{"compound": "tetragonal GePd₂SiY", "space_group": "I4mm, No. 107", "method": "DFT (r2SCAN)", "electric field gradient Vzz at Y [×10²¹ V/m²]": -0.18, "EFG asymmetry (Y)": 0.00, "electric field gradient Vzz at Pd [×10²¹ V/m²]": 1.56, "EFG asymmetry (Pd)": 0.44, "magnitude of e²qQ/h at the Pd site [MHz]": 24.9, "highest NQR transition frequency for Pd [MHz]": 7.22}
{"compound": "CuAlₓGa₁₋ₓTe₂ (x = 0.125)", "space_group": "I-42d, No. 122", "system": "chemically disordered alloy", "method": "hybrid DFT (HSE06)", "band gap to the lowest conduction band at (0.5, 0.5, 0) on the Brillouin zone boundary [eV]": 1.59, "separation between the VBM and the conduction-band edge close to wave vector (0.06, 0, 1) [eV]": 1.78}
{"compound": "monoclinic Al₄CdO₇", "space_group": "C2/c, No. 15", "system": "conduction electrons", "method": "r2SCAN + spin-orbit coupling", "thermoelectric power (TEP) at 900 K with doping of 1e+18 per cubic centimetre [μV/K]": -526, "thermoelectric power (TEP) at 900 K with doping of 1e+19 per cubic centimetre [μV/K]": -330, "thermoelectric power (TEP) at 900 K with doping of 1e+20 per cubic centimetre [μV/K]": -150}
{"compound": "monoclinic Mn₂N₈PtSr₈", "space_group": "C2/m, No. 12", "method": "DFT (r2SCAN)", "remark": "metallic, and in good metals electrons carry most of the heat", "ratio of bulk modulus to shear modulus": 1.92, "speed of sound (longitudinal) [km/s]": 4.72, "vt [km/s]": 2.62, "average sound velocity [km/s]": 2.92, "Debye temperature [K]": 326, "amorphous limit of the lattice thermal conductivity [W m⁻¹ K⁻¹]": 0.78}
{"compound": "a-La₀.₈Al₀.₂O₁.₅–4H-SiC interface", "method": "r2SCAN with hybrid band edges", "remark": "a learned potential made the glass; this method failed a lab check: barrier for electrons", "ΔEc (La₀.₈Al₀.₂O₁.₅ relative to 4H-SiC) [eV]": 0.526}
{"compound": "Y5AlTe4", "space_group": "I4/m", "method": "r2SCAN+rVV10", "mean ε2 over 800–2500 nm (interband only, no Drude term)": 10}
{"compound": "rhombohedral GeLa₂S", "space_group": "R-3m, No. 166", "method": "r2SCAN+rVV10", "mean La Bader volume [Å^3]": 23.4, "mean Ge Bader volume [Å^3]": 35.5, "mean S Bader volume [Å^3]": 30.5}
{"compound": "Al2SiTe6", "space_group": "C2/c", "method": "r2SCAN+rVV10", "mean Al Bader volume [Å^3]": 8.9, "mean Si Bader volume [Å^3]": 16.4, "mean Te Bader volume [Å^3]": 45.3}
{"compound": "tetragonal Au₄NiPd₃", "space_group": "I4/mmm, No. 139", "method": "DFT (r2SCAN)", "free-carrier plasma frequency [eV]": 4.13, "rms band velocity at the Fermi level [×10⁵ m/s]": 4.41, "bulk resistivity × electron mean free path [×10⁻¹⁶ Ω m²]": 15.0, "minimum plasma energy ħω_p [eV]": 3.84, "largest principal value of ωp [eV]": 4.27, "ρλ product along the best axis [×10⁻¹⁶ Ω m²]": 13.7}
{"compound": "Pd₂Pt₂Sn", "system": "(100)-cut slab, ~9 Å thick ({100} of the parent tetragonal lattice), outermost Pd replaced by Ni", "method": "PBEsol+DMFT", "max. long-lived d moment (PM state) [μ_B]": 0.840, "largest instantaneous d-shell magnetic moment [μ_B]": 1.055}
{"compound": "tetragonal Ga₅PdSc", "space_group": "P4/mmm, No. 123", "method": "DFT (r2SCAN)", "electron-phonon resistivity at 300 K [μΩ cm]": 16.5}
{"compound": "monoclinic Ag₅Au₂Ga₂", "space_group": "C2/m, No. 12", "method": "DFT (r2SCAN)", "elastic stiffness C11 [GPa]": 136, "elastic stiffness C12 [GPa]": 103, "elastic stiffness C13 [GPa]": 76.6, "elastic stiffness C22 [GPa]": 114, "elastic stiffness C23 [GPa]": 89.0, "elastic stiffness C33 [GPa]": 124}
{"compound": "Si3C", "space_group": "C2/m", "method": "hybrid DFT (HSE06)", "mean density of states in a window of roughly ±0.2 eV centred on EF [states/eV per atom]": 0.122}
{"compound": "HfTiMo2Si4", "space_group": "Pm", "method": "PET-MAD-S 1.6 (machine-learned potential)", "remark": "doubtful: it relaxed to a cell whose proportions differ from the given one's by over 8%; without LO-TO splitting", "highest Γ-point phonon frequency [cm-1]": 455}
{"compound": "orthorhombic InSTe", "space_group": "Cmcm, No. 63", "method": "r2SCAN+rVV10", "EF-referenced center of mass of the occupied Te 5p partial DOS [eV]": -3.24, "S 3p PDOS per atom integrated over occupied states": 4.6, "EF-referenced center of mass of the occupied S 3p partial DOS [eV]": -3.48}
{"compound": "orthorhombic As₃Rb₅Si", "space_group": "Pnma, No. 62", "method": "r2SCAN+rVV10 shifted to the HSE06 gap", "calculated optical absorption onset relative to Eg [eV]": 0.31, "lowest photon energy with direct absorption coefficient α_dir ≥ 10 μm⁻¹ [eV]": 2.01, "direct absorption coefficient at 589 nm [per μm]": 12, "ideal PCE at 0.5 μm absorber thickness (direct transitions only) [%]": 23.1}
{"compound": "monoclinic Ca₄I₄Si", "space_group": "C2/m, No. 12", "method": "r2SCAN+rVV10", "electron effective mass me* along the b direction [m_0]": 0.43, "electron effective mass in a direction tilted 11 degrees from the a axis [m_0]": 0.55, "me* (11° from c*) [m_0]": 0.57}
{"compound": "monoclinic As₆Pd₄Sr", "space_group": "C2/c, No. 15", "method": "DFT (r2SCAN)", "free-carrier plasma frequency [eV]": 0.51, "rms band velocity at the Fermi level [×10⁵ m/s]": 2.73, "bulk resistivity × electron mean free path [×10⁻¹⁶ Ω m²]": 557, "minimum plasma energy ħω_p [eV]": 0.39, "largest principal value of ωp [eV]": 0.67, "ρλ product along the best axis [×10⁻¹⁶ Ω m²]": 378}
{"compound": "orthorhombic Ba₂Ge₆Sr", "space_group": "Immm, No. 71", "method": "DFT (r2SCAN)", "ΔEf [eV per atom]": -0.53}
{"compound": "a-Si₄₀N₄₀O₂₀", "system": "Pt_{Si} center", "method": "hybrid DFT (HSE06)", "remark": "this method missed its lab check in oxides; a learned potential made the glass", "σ of the vertical level E − EV over sites, q = 0 → -1 [eV]": 0.47, "σ of the vertical level E − EV over sites, q = -1 → 0 [eV]": 0.24, "σ of the vertical level E − EV over sites, q = -1 → -2 [eV]": 0.31, "σ of the vertical level E − EV over sites, q = -2 → -1 [eV]": 0.65}
{"compound": "trigonal InLiMo₃O₈", "space_group": "P3m1, No. 156", "system": "In_{Mo} center", "method": "hybrid DFT (HSE06)", "remark": "further charges may be stable", "transition level ε(+/0) measured from the VBM [eV]": 1.19, "transition level ε(+/0) measured down from the CBM [eV]": 1.50, "transition level ε(0/-) measured from the VBM [eV]": 2.03, "transition level ε(0/-) measured down from the CBM [eV]": 0.65}
{"compound": "monoclinic ordered HfV₂As₀.₅P₀.₅", "space_group": "C2/m, No. 12", "system": "superlattice with 2/2 periodicity", "method": "PET-MAD-S 1.6 (machine-learned potential)", "incompressibility [GPa]": 160}
{"compound": "rhombohedral P₃SSc₈Te₄", "space_group": "R-3m, No. 166", "method": "DFT (r2SCAN)", "free-carrier plasma energy without interband screening [eV]": 3.16, "smallest principal value of unscreened ħω_p [eV]": 1.89, "lowest plasmon energy [eV]": 17.40, "total solar absorptance of an opaque surface [%]": 59, "visible light transmittance of a 10 nm film [%]": 46, "hyperbolic bandwidth [eV]": 0.48}
{"compound": "orthorhombic Ge₆Sc₅Zr₅", "space_group": "Amm2, No. 38", "method": "DFT (r2SCAN)", "ΔEf [eV per atom]": -0.88}
{"compound": "S in place of Ge or Si at the interface of Ge on Si(001)", "system": "1.69×10¹⁴ per cm²", "method": "hybrid DFT (HSE06)", "segregation energy from bulk Si [eV]": 0.01, "segregation energy from bulk Ge [eV]": 0.01, "partitioning energy (bulk Ge minus bulk Si) [eV]": 0.00}
{"compound": "ZrRhP", "space_group": "Pnma", "system": "holes", "method": "HSE06 + spin-orbit coupling", "maximum S²σ/τ at 300 K [×10¹⁰ W/(m K² s)]": 17, "maximum S²σ/τ at 600 K [×10¹⁰ W/(m K² s)]": 27, "maximum S²σ/τ at 900 K [×10¹⁰ W/(m K² s)]": 24}
{"compound": "Bi3ScO6", "space_group": "P21/c", "system": "holes", "method": "HSE06 + spin-orbit coupling", "maximum S²σ/τ at 300 K [×10¹⁰ W/(m K² s)]": 17, "maximum S²σ/τ at 600 K [×10¹⁰ W/(m K² s)]": 27, "maximum S²σ/τ at 900 K [×10¹⁰ W/(m K² s)]": 31}
{"compound": "a-B₆₃H₃₀N₇ (density 1.746 g/cm³)", "method": "r2SCAN with HSE06's shift", "remark": "a learned potential made the glass; this method failed a lab check: refractive index", "optical constant n at 633 nm": 2.515}
{"compound": "Fr2BaP2O6", "space_group": "R-3m", "method": "DFT (r2SCAN)", "volume per atom [Å^3/atom]": 19.6}
{"compound": "monoclinic BeN₃PaSr", "space_group": "P2₁/m, No. 11", "method": "DFT (r2SCAN)", "mean Sr Bader volume [Å^3]": 17.8, "mean Be Bader volume [Å^3]": 1.6, "mean Pa Bader volume [Å^3]": 17.4, "mean N Bader volume [Å^3]": 17.4}
{"compound": "orthorhombic CuGe₄IrLa₂", "space_group": "Amm2, No. 38", "method": "DFT (r2SCAN)", "imaginary part of the dielectric constant due to interband transitions at 3 eV": 13, "imaginary part of the dielectric constant due to interband transitions at 5 eV": 9.5}
{"compound": "orthorhombic AlGeMn", "space_group": "Pnma, No. 62", "method": "PET-OMat-S (machine-learned potential)", "ΔEf [eV per atom]": -0.16}